r2SCAN+rVV10 shifted to the HSE06 gap run on ordered Ca3As1.5P0.5 (P21/c) finished: RI at 589 nm (14° from the c axis) = 3.39, refractive index at 589 nm in a direction 49° from the a axis = 3.42, n (E ∥ b, λ = 589 nm) = 3.51
r2SCAN shifted to the HSE06 gap run on Ca3Fe3N5 (P-1) finished: index of refraction at 589 nm along a principal axis tilted 41° from b = 3.21, index of refraction at 589 nm along a principal axis tilted 49° from b = 3.32, RI at 589 nm (30° from the c axis) = 3.66
r2SCAN+rVV10 shifted to the HSE06 gap run on FHg2Rb (Cmcm) finished: refractive index na at 589 nm = 3.67, n (E ∥ b, λ = 589 nm) = 2.94, index of refraction for c-polarized light (589 nm) = 4.12
r2SCAN+rVV10 shifted to the HSE06 gap run on AlGaMgSe3Te (P1) finished: index of refraction at 589 nm along a principal axis tilted 41° from b = 2.59, refractive index at 589 nm in a direction 49° from the a axis = 2.62, RI at 589 nm (38° from the c axis) = 2.66
r2SCAN+U shifted to the HSE06 gap run on Co3Na2O6 (C2/m) finished: refractive index n for 589 nm light polarised normal to (001) = 2.17, refractive index na at 589 nm = 2.66, n (E ∥ b, λ = 589 nm) = 2.68
r2SCAN+U shifted to the HSE06 gap run on AlO8TaW2 (P2/c) finished: n (E ∥ b, λ = 589 nm) = 2.54, refractive index at 589 nm in a direction 41° from the a axis = 2.57, RI at 589 nm (11° from the c axis) = 2.64
r2SCAN+rVV10 shifted to the HSE06 gap run on Sb4Se7Sn (P21/m) finished: n (λ = 589 nm, E nearly ⊥ ab) = 4.05, refractive index at 589 nm in a direction 4° from the a axis = 5.34, n (E ∥ b, λ = 589 nm) = 6.08
r2SCAN+U shifted to the HSE06 gap run on Br6I2Na3U (C2/m) finished: RI at 589 nm (44° from the c axis) = 1.50, n (E ∥ b, λ = 589 nm) = 1.86, refractive index at 589 nm in a direction 45° from the a axis = 2.32
r2SCAN+U+rVV10 shifted to the HSE06 gap run on C4H6FeO6 (P212121) finished: refractive index na at 589 nm = 1.65, n (E ∥ b, λ = 589 nm) = 1.69, index of refraction for c-polarized light (589 nm) = 1.65
r2SCAN shifted to the HSE06 gap run on AgCuGeSe3 (Cc) finished: n (λ = 589 nm, E nearly ⊥ ab) = 2.62, n (E ∥ b, λ = 589 nm) = 3.13, refractive index at 589 nm in a direction 9° from the a axis = 3.12
r2SCAN shifted to the HSE06 gap run on AcMg2N4Ta (Pmn21) finished: refractive index na at 589 nm = 2.44, n (E ∥ b, λ = 589 nm) = 2.38, index of refraction for c-polarized light (589 nm) = 2.38
DFT (r2SCAN) run on Cs2GeClBr3 (Immm) finished: optical constant n at 589 nm = 2.214, optical constant n at 193 nm = 1.561
r2SCAN shifted to the HSE06 gap run on LuNbN2 (P63/mmc) finished: n(E ⊥ c) at 589 nm = 5.35, index of refraction for c-polarized light (589 nm) = 4.60
r2SCAN+rVV10 shifted to the HSE06 gap run on OsOCl2 (Immm) finished: refractive index na at 589 nm = 2.43, n (E ∥ b, λ = 589 nm) = 6.55, index of refraction for c-polarized light (589 nm) = 2.20
r2SCAN+U+rVV10 shifted to the HSE06 gap run on Rb3HgMn2Cl9 (P-3m1) finished: n(E ⊥ c) at 589 nm = 1.89, index of refraction for c-polarized light (589 nm) = 1.87
r2SCAN shifted to the HSE06 gap run on Ba3IrLu2O9 (P-3m1) finished: n(E ⊥ c) at 589 nm = 3.17, index of refraction for c-polarized light (589 nm) = 3.01
r2SCAN+U shifted to the HSE06 gap run on ZnFeP2O7 (P21/c) finished: RI at 589 nm (38° from the c axis) = 1.71, refractive index at 589 nm in a direction 16° from the a axis = 1.74, n (E ∥ b, λ = 589 nm) = 1.74
r2SCAN shifted to the HSE06 gap run on ordered LiNbSe0.5S1.5 (P3m1) finished: n(E ⊥ c) at 589 nm = 4.99, index of refraction for c-polarized light (589 nm) = 3.25
r2SCAN+U+rVV10 shifted to the HSE06 gap run on AgCl6MnTl (P312) finished: n(E ⊥ c) at 589 nm = 2.64, index of refraction for c-polarized light (589 nm) = 3.03
r2SCAN shifted to the HSE06 gap run on NY (P63/mmc) finished: n(E ⊥ c) at 589 nm = 2.53, index of refraction for c-polarized light (589 nm) = 3.11
r2SCAN shifted to the HSE06 gap run on GeN4SrY2 (Cmcm) finished: refractive index na at 589 nm = 2.61, n (E ∥ b, λ = 589 nm) = 2.59, index of refraction for c-polarized light (589 nm) = 2.50
r2SCAN shifted to the HSE06 gap run on ordered Ba0.5Sr0.5Y2O4 (Pmc21) finished: refractive index na at 589 nm = 1.97, n (E ∥ b, λ = 589 nm) = 1.96, index of refraction for c-polarized light (589 nm) = 1.94
r2SCAN+rVV10 shifted to the HSE06 gap run on FeSbO2At (P21/m) finished: n (E ∥ b, λ = 589 nm) = 2.24, refractive index at 589 nm in a direction 37° from the a axis = 2.50, RI at 589 nm (47° from the c axis) = 3.09
r2SCAN+rVV10 shifted to the HSE06 gap run on Tl4PuSe4 (C2/m) finished: n (E ∥ b, λ = 589 nm) = 3.39, RI at 589 nm (10° from the c axis) = 3.38, index of refraction at 589 nm approximately perpendicular to the bc-plane = 3.50
r2SCAN shifted to the HSE06 gap run on Mg2N3Ta (C2/c) finished: refractive index at 589 nm in a direction 39° from the a axis = 2.35, n (E ∥ b, λ = 589 nm) = 2.42, RI at 589 nm (11° from the c axis) = 2.60
r2SCAN shifted to the HSE06 gap run on CrCsKO4 (P21/m) finished: n (λ = 589 nm, E nearly ⊥ ab) = 1.85, refractive index at 589 nm in a direction 3° from the a axis = 1.87, n (E ∥ b, λ = 589 nm) = 1.87
r2SCAN shifted to the HSE06 gap run on Ca2Pt3O8 (C2/m) finished: refractive index at 589 nm normal to the bc plane = 2.16, index of refraction for c-polarized light (589 nm) = 2.39, n (E ∥ b, λ = 589 nm) = 2.40
r2SCAN+rVV10 shifted to the HSE06 gap run on NbRhS4 (Pmn21) finished: refractive index na at 589 nm = 3.70, n (E ∥ b, λ = 589 nm) = 4.38, index of refraction for c-polarized light (589 nm) = 3.29
r2SCAN shifted to the HSE06 gap run on Rb2CrF8 (C2/m) finished: n (E ∥ b, λ = 589 nm) = 1.54
r2SCAN shifted to the HSE06 gap run on Ba2HfP2N6 (R-3m) finished: n(E ⊥ c) at 589 nm = 2.48, index of refraction for c-polarized light (589 nm) = 2.16
r2SCAN+rVV10 shifted to the HSE06 gap run on C26H10N4S4 (P-1) finished: RI at 589 nm (48° from the c axis) = 0.90, index of refraction at 589 nm along a principal axis tilted 35° from b = 1.15, refractive index at 589 nm in a direction 36° from the a axis = 2.28
r2SCAN+U shifted to the HSE06 gap run on BiCoO3 (Pnma) finished: refractive index na at 589 nm = 3.93, n (E ∥ b, λ = 589 nm) = 3.24, index of refraction for c-polarized light (589 nm) = 3.11